r2SCAN meta-GGA gives Ti$_{3}$InB [#221] a unit cell volume of 80.46 Å³ and a number of atoms in the cell of 5.
r2SCAN+rVV10 gives BaCu$_{2}$O$_{2}$ [#141] a volume of the conventional unit cell (20 atoms) of 323.8 Å³ and a volume per atom of 16.19 Å³.